HSE06 run on As1 Cl5 Tl2 (space group I4mm) finished: computed VBM–CBM gap = 3.95 eV
r2SCAN run on strontium copper fluoride Sr2CuF6 (space group Cmce) finished: Cu quadrupolar coupling magnitude = 66.1 MHz, highest Cu NQR frequency = 33.1 MHz
r2SCAN run on zinc beryllium selenide ZnBeSe2 (space group Pna21), at 300 K finished: lattice thermal conductivity κL in the a direction = 14 W/(m K), κph ∥ b = 15 W/(m K), lattice part of the thermal conductivity along c = 17 W/(m K)
r2SCAN run on Sc-Cu-Ga compound Sc4CuGa3 (space group R-3m) (remark: metallic, and in good metals electrons carry most of the heat) finished: B/G ratio = 2.10, vl = 5.28 km/s, transverse elastic wave velocity vt = 2.85 km/s, average elastic wave velocity vm = 3.18 km/s, ΘD = 359 K, κ_min = 0.88 W/(m K)
HSE06 run on glassy Al2HfO5, substitutional W impurity at the Hf site (remark: this method failed its lab check; a learned potential made the glass) finished: site-to-site standard deviation of the ε(+2/+1) transition level relative to the valence band maximum = 0.35 eV, site-to-site standard deviation of the ε(+1/0) transition level relative to the valence band maximum = 0.15 eV, site-to-site standard deviation of the ε(0/-1) transition level relative to the valence band maximum = 0.45 eV
r²SCAN+SOC run on yttrium gallium telluride YGaTe3 (space group Ama2), n-type carriers (remark: The undoped crystal's own electrons and holes change the coefficient by 10 μV/K or more up to 10¹⁸ per cm³ at 600 K and up to 10¹⁹ at 900 K, and the second set's often at heavier doping and lower temperature too. Those values hang on the gap, and on giving electrons and holes the same relaxation time. r2SCAN usually makes a gap too narrow. HSE06 gives these bands a gap of 0.84 eV) finished: peak relaxation-time-normalized power factor at room temperature = 6.4 ×10¹⁰ W/(m K² s), peak relaxation-time-normalized power factor at 600 K = 19 ×10¹⁰ W/(m K² s), peak relaxation-time-normalized power factor at 900 K = 33 ×10¹⁰ W/(m K² s)
HSE06 run on Ca2 S4 Si1 (space group P21) finished: computed VBM–CBM gap = 3.95 eV
r²SCAN+rVV10 with HSE06 band edges run on bismuth gallium sulfide Bi3GaS6 (space group Cmc21), S-on-Ga antisite defect finished: 0–0 transition energy for electron capture starting from charge state 0 = 1.23 eV, relaxation energy for electron capture in charge state 0 = 0.33 eV, mean phonon energy of the q → q − 1 electron-capture transition with q = 0 = 31 meV, lower limit of the Huang-Rhys parameter for electron capture at q = 0 = 10.6, classical ΔEb for nonradiative electron capture at charge 0 = 0.62 eV, Eem (radiative e⁻ capture, initial charge 0) = 0.90 eV